compound	symmetry	functional	result
Ti₅Al	#65	r2SCAN	volume of the conventional unit cell 202.2 Å³; number of atoms in the cell 12
Cd₂Zn₂S₃Se	#35	LDA	unit cell volume 349.1 Å³; number of formula units Z 2
HfNbIn	#107	PBEsol	unit cell volume (6 atoms) 119.5 Å³
Mg₂GeSe₄	#227	TM	unit-cell volume (56 atoms) 1271 Å³
zinc-blende BP	F-43m	r2SCAN	unit cell volume 93.49 Å³; number of atoms in the cell 8
BaAuIn2Sn	Imm2	r2SCAN	volume of the conventional unit cell 280.9 Å³; number of atoms in the cell 10
stannite Cu2CdSnSe4	I-42m	PBEsol	unit cell volume 384.8 Å³; number of atoms in the cell 16
Sr₂WTiO₆	#12	SevenNet-l3i5 (machine-learned potential)	conventional cell volume (20 atoms) 259.0 Å³; volume per atom 12.95 Å³